| crystal | symmetry | theory | remark | result |
|---|---|---|---|---|
| BaBi4Te4Se3 | P-3m1 | optB86b-vdW | - | magnetic moment 0.00 μB per formula unit |
| Ti3Zn2Ga | Cmmm | DFT-r2SCAN | - | magnetic moment per formula unit 0.00 μB |
| CaGdAlTiO6 | Pc | r²SCAN+U | the magnetic order is undecided | magnetic moment 7.0 μB/formula unit |
| Ca3Au | Pnma | DFT-r2SCAN | - | net magnetic moment 0.00 μB per formula unit |
| Ba2ZnS3 | Pnma | DFT-r2SCAN | - | total magnetic moment per formula unit 0.00 μB |
| ScCuS2 | C2/m, monoclinic | DFT-r2SCAN | - | magnetic moment per formula unit 0.00 μB |
| MnVK2F6 | Fm-3m, cubic | PBEsol+U | - | magnetic moment 2.0 μB per formula unit |
| K3CuO2F2 | Immm | r²SCAN+rVV10 | - | magnetic moment 0.00 μB per formula unit |
| MnAg3O4 | C2/c, monoclinic | r²SCAN+U | - | total magnetic moment 2.0 μB per formula unit |
| In4AsP3 | P-43m, cubic | r²SCAN+rVV10 | - | net moment per formula unit 0.00 μB |
| gadolinium orthoferrite | Pnma, orthorhombic | BLYP | in its own antiferromagnetic order | net moment per formula unit 0.00 μB |
| MnPbF6 | R-3, rhombohedral | BEEF-vdW | other calculations of this phase find no net moment | net magnetic moment per formula unit 3.00 μB |
| EuBrF | Pnma | DFT-r2SCAN | the magnetic order is undecided | net magnetic moment per formula unit 7.00 μB |
| Ga3Pd2Gd | P6/mmm, hexagonal | DFT-HSE06 | other calculations of this phase find no net moment | net magnetic moment 7.13 μB per formula unit |
| Be2Co3B | Cmmm, orthorhombic | DFT-r2SCAN | - | magnetic moment 0.00 μB per formula unit |
| PtSr3Te4 | P-1, triclinic | DFT-r2SCAN | - | net moment 0.00 μB/formula unit |
| CoMnLa2Ge2 | P-4m2, tetragonal | DFT-PBE | doubtful; another spin order may be lower | magnetic moment per formula unit 1.41 μB |
| In4SbS8 | Cm | DFT-r2SCAN | the magnetic order is undecided | net magnetic moment 0.00 μB/formula unit |
| InNi3N | Pm-3m, cubic | DFT-r2SCAN | - | net moment 0.00 μB/formula unit |
| Mn3Ca2O8 | C2/m, monoclinic | r²SCAN+rVV10 | not the ground state | total spin moment 9.00 μB/formula unit |
| Li2FeMoO6 | R3 | DFT-r2SCAN | - | total spin moment 0.00 μB/formula unit |
| Al8Zn16Ag7LiO32 | I-42m, tetragonal | r²SCANh | - | magnetic moment 0.00 μB/formula unit |
| Mn4Rh3Te4 | P-43m | DFT-r2SCAN | - | net magnetic moment 17.07 μB/formula unit |
| SnLu2Te4 | C2/m, monoclinic | r²SCAN+rVV10 | - | magnetic moment per formula unit 0.00 μB |